Computed values

HSE gives Sr4Cu2O7 (P21/c) a calculated minimum direct band gap of 2.44 eV, a calculated band gap with SOC of 2.41 eV, a ρ_calc of 5.43 g/cm³ and a formation energy with respect to competing phases of 37 meV per atom.
r²SCAN predicts that the (110) surface plane of L21 Co2FeSi (Co2FeSi-terminated, with Co2FeSi beneath) has an out-of-plane displacement of outer cobalt atoms (positive away from the slab centre) of -0.09 Å, an out-of-plane displacement of outer iron atoms (positive away from the slab centre) of 0.01 Å and an out-of-plane displacement of outer silicon atoms (positive away from the slab centre) of 0.00 Å.
r2SCAN+rVV10 gives anorpiment (As2S3) an arsenic phonon band centre of 168 1/cm and a sulfur phonon band centre of 235 1/cm.
r2SCAN+rVV10 gives C10H7F3O3 (P-1) an E(VB) − E(VB−1) of 0.05 eV.
GGA-PBEsol predicts that the (100) surface plane of Ba4PBiO (I4mm) (film thickness 5.1 Å) has a surface energy of 0.37 J/m².
r²SCAN predicts that gold at the nickel position in PtPd4Ni4 (I4/mmm) (1 in every 12 substituted) has a DOS within ~0.4 eV of E_F of 0.907 states/eV per atom, a spin polarization around the Fermi energy of -67.05 %, a total spin moment per cell of 15.67 μB and a maximum atom-resolved spin moment of 1.088 μB.
r2SCAN+rVV10 shifted to the HSE06 gap gives C30H28N2O14Zn3 (P-1) a refractive index n (λ → ∞) of 1.73, an ε_∞ of 3.00, a refractive index at 589 nm of 1.78, a long-wavelength birefringence of 0.181, a 589 nm birefringence of 0.199 and an Abbe number of 21.
r²SCAN predicts that Lu2ZnO4 (C2/m) has an α_e of 2.06, an electron-polaron binding energy E_b of 126 meV, an effective mass of the electron polaron of 0.76 m₀, a hole–LO-phonon Fröhlich coupling α_h of 3.99, a hole-polaron binding energy E_b of 251 meV and an average ħω_LO of 60 meV.
r²SCAN predicts that Ba on InAlP2(110) has an energy per unit interface area of -1.80 J/m².
r²SCAN predicts that YSc3O6 (P2_1/m) has a density of states effective mass for electrons of 1.1 m₀, a conduction band effective density of states N_c at 300 K of 3e+19 cm⁻³, a CB1–CB2 separation of 0.78 eV, an effective mass (holes) of 1.4 m₀, a valence-band density-of-states effective mass of 1.8 m₀ and an effective density of states for holes at T = 300 K of 6.3e+19 cm⁻³.
HSE predicts that SrAg2SnF8 (P2/m) has a calculated minimum direct band gap of 3.28 eV, a calculated band gap with SOC of 3.23 eV and a calculated minimum direct band gap with spin-orbit coupling of 3.23 eV.
GGA-PBEsol gives Mo2C (P-31m) an atomic volume of 12.2 Å3/atom.
r²SCAN gives Li2C2O4 (P2_1/c) a Li RMS displacement per axis at 0 K of 0.092 Å, a C RMS displacement per axis at 0 K of 0.055 Å and an O RMS displacement per axis at 0 K of 0.067 Å.
r²SCAN predicts that monoclinic AgO has an Ag 4d orbital occupancy per atom of 9.4, a band center ε_4d − E_VBM of occupied Ag states of -3.57 eV, an O 2p orbital occupancy per atom of 5.0 and a band center ε_2p − E_VBM of occupied O states of -3.59 eV.
r²SCAN gives Mg2MnAl3 (Cmcm) a C44 of 57.9 GPa, a C55 of 49.3 GPa and a C66 of 62.7 GPa.
r²SCAN predicts that the (0001) surface of Co3In2S2 (R-3m) (ending in S over Co3In) has a vacuum work function of 5.25 eV.